compound, symmetry, case, theory, remark, result
SrCaGe3, Pnma, -, GGA-PBEsol, -, cell volume per atom 24 Å3/atom
RuC3O3Br2, C2/m, -, r²SCAN+rVV10, -, m*_DOS (electrons) 7.5 m_0; conduction-band effective DOS at 300 K 5.2e+20 per cm³; splitting between the lowest and second-lowest conduction bands 0.40 eV; m_h 6.5 m_0; hole DOS effective mass 7.0 m_0; effective density of states in the valence band at 300 K 4.7e+20 per cm³
Zr3Co2Cu3, P-62m, -2.25% uniaxial strain along [0001], HSE, -, calculated electronic band gap 0.0 eV
intermetallic Rh3IrGa4, P4/mmm, -, r²SCAN, -, "colour parameter L* 74; CIELAB a* (+ red, − green) -2; CIELAB b* -1; chroma C* 2"
Y2FeOs3Si4 (yttrium iron osmium silicide), P-4m2, -, r²SCAN, -, cell volume per atom 16 Å3/atom
SiC(110) [F-43m]/PdS(001) [P4_2/m] heterostructure, -, -, r²SCAN+rVV10 with HSE06 band edges, -, VBO (SiC − PdS) -0.41 eV; CBO (SiC − PdS) 0.93 eV
ZrGeO4, I4_1/a, holes, HSE06 with spin–orbit coupling, -, thermopower at 600 K for a doping level of 1e+18 cm⁻³ 836 μV K⁻¹; thermopower at 600 K for a doping level of 1e+19 cm⁻³ 638 μV K⁻¹; thermopower at 600 K for a doping level of 1e+20 cm⁻³ 440 μV K⁻¹; thermopower at 600 K for a doping level of 1e+21 cm⁻³ 245 μV K⁻¹
ZnIr2S4 (zinc iridium sulfide), Fd-3m, "(111)-oriented surface, terminated by a half-occupied layer of Ir over Zn, from the bulk band edges", r²SCAN, -, surface EA 3.6 eV
Mg2Mn2Ta2O9, P-3c1, at 300 K, r²SCAN+U, -, median mean free path of heat carriers 50 nm; median group velocity of heat-carrying phonons 3.1 km/s; median lifetime of heat-carrying phonons 12 ps
MgAl2VO6 (magnesium aluminum vanadium oxide), P1, calculated at 300 K, r²SCAN+U, -, "a-axis lattice thermal conductivity 14 W/(m·K); phonon thermal conductivity along b 12 W/(m·K); κ_L,c 13 W/(m·K)"
BaSr2Ca2O5, C2/m, -, GGA-PBEsol, without LO-TO splitting, top zone-centre optical mode 440 1/cm
Pa2ZnAl3, P63/mmc, -, r²SCAN, -, closest Zn–Al contact distance 2.71 Å; shortest Pa–Pa bond length 2.74 Å